Computed values

Si$_2$SnGe [Cc], uniaxially strained by -1% along [001]; HSEsol; softest optical mode frequency at q = 0 (negative if unstable) 77.99 cm^-1